With r²SCAN, for the best-conducting or the mean polarisation, we obtain for In3TaF6 in P-1 (wavelength: 633, thickness: 10) a first plasmon energy Ep (best-conducting or mean polarisation) of 4.19 eV.

Calculations on CaMg2Sn2 in I4/mmm with r²SCAN, for the best-conducting or the mean polarisation yield a first plasmon energy Ep (best-conducting or mean polarisation) of 12.52 eV.

With r²SCAN, for the best-conducting or the mean polarisation, we obtain for TaMoS4 in Pmma a first plasmon energy Ep (best-conducting or mean polarisation) of 0.91 eV.

Calculations on CaPoI in P4/nmm with r²SCAN+rVV10, for the best-conducting or the mean polarisation yield a first plasmon energy Ep (best-conducting or mean polarisation) of 2.53 eV.

With r²SCAN, for the best-conducting or the mean polarisation, we obtain for B2 NiGa in Pm-3m (remark: above a zero of ε1 at 1.81 eV that is too damped to count) a first plasmon energy Ep (best-conducting or mean polarisation) of 17.96 eV.

Calculations on InSnTe in P3m1 (wavelength: 300, thickness: 10) with PBEsol, for the best-conducting or the mean polarisation yield a first plasmon energy Ep (best-conducting or mean polarisation) of 13.32 eV.

Calculations on NiSeI in Pmmn with r²SCAN+rVV10, for the best-conducting or the mean polarisation yield a first plasmon energy Ep (best-conducting or mean polarisation) of 3.95 eV.

Calculations on KOs2O6 in P-1 with r²SCAN, for the best-conducting or the mean polarisation yield a first plasmon energy Ep (best-conducting or mean polarisation) of 2.34 eV.

With r²SCAN, for the best-conducting or the mean polarisation, we obtain for MgPdSb in P63mc a first plasmon energy Ep (best-conducting or mean polarisation) of 2.05 eV.

Calculations on CaPt2Al2 in P4/nmm with r²SCAN, for the best-conducting or the mean polarisation yield a first plasmon energy Ep (best-conducting or mean polarisation) of 14.34 eV.

Calculations on RbW4S8 in P-1 (wavelength: 633, thickness: 10) with r²SCAN+rVV10, for the best-conducting or the mean polarisation yield a first plasmon energy Ep (best-conducting or mean polarisation) of 0.69 eV and a photon energy at which the imaginary part of the interband dielectric function reaches 1 (highest-conductivity polarization or polarization average) of 0.66 eV.

With r²SCAN, for the best-conducting or the mean polarisation, we obtain for Rh4GeP in P4/mmm a first plasmon energy Ep (best-conducting or mean polarisation) of 21.89 eV.

Calculations on SrY3Pd4 in Im-3m (wavelength: 633, thickness: 10) with PBEsol, for the best-conducting or the mean polarisation (remark: above a zero of ε1 at 2.83 eV that is too damped to count) yield a first plasmon energy Ep (best-conducting or mean polarisation) of 10.53 eV.

With r²SCAN+rVV10, for the best-conducting or the mean polarisation, we obtain for NaSrSn2P2 in P4mm (remark: above a zero of ε1 at 0.84 eV that is too damped to count) a first plasmon energy Ep (best-conducting or mean polarisation) of 13.38 eV.

With r²SCAN+rVV10, for the best-conducting or the mean polarisation, we obtain for LiCa2CuBi4 in P-4m2 a first plasmon energy Ep (best-conducting or mean polarisation) of 13.95 eV.

Calculations on CaTe3 in P4/mmm (wavelength: 633, thickness: 10) with PBEsol, for the best-conducting or the mean polarisation yield a first plasmon energy Ep (best-conducting or mean polarisation) of 15.60 eV.